DFT results

amorphous Al25Hf12.5O62.5, point defect Ru_Al, site average
functional: DFT-HSE06
remark: this method missed its lab check; a learned potential made the glass; only 3 of 6 sites gave a value; often inside a band
E_vert(+2→+3) referenced to the valence band maximum: -0.69 eV
vertical charge transition level below the CBM, charge +2 to +3: 6.36 eV